First-principles data

According to r²SCAN + SOC, free holes in Cd3Se4Zn [P-43m] has a thermoelectric power (TEP) at 900 K with doping of 1e+18 per cubic centimetre of 682 μV/K, a thermoelectric power (TEP) at 900 K with doping of 1e+19 per cubic centimetre of 493 μV/K, a thermoelectric power (TEP) at 900 K with doping of 1e+20 per cubic centimetre of 300 μV/K and a thermoelectric power (TEP) at 900 K with doping of 1e+21 per cubic centimetre of 142 μV/K.

According to r²SCAN+U, Ba2HfO6V [I4/mmm] has a ΔHf of -3.30 eV/atom.

At the HSEsol, of the electrons alone, at long wavelengths level, As2MgSr2 [Cmc21] shows a birefringence of 0.044 and a refractive index (RI) of 2.719.

At the HSE06 level, Hg3S2Se [Cc] shows a calculated energy gap of 0.14 eV.